First-principles data

| Formula | Space group | Theory | vdW-corrected r2SCAN CLTE at room temperature, averaged over the three axes [10⁻⁶/K] | Average linear thermal expansion coefficient from 300 to 1000 K calculated with r2SCAN [10⁻⁶/K] | Mode-averaged Grüneisen parameter at room temperature calculated with the r²SCAN functional | α_V B_T (300 K, r²SCAN) [MPa/K] |
|---|---|---|---|---|---|---|
| orthorhombic CuZn₁₀Mn₁₃Te₂₄ | C222, orthorhombic | r²SCAN+rVV10, quasi-harmonic to first order | 5.5 | 5.9 | 0.56 | 0.76 |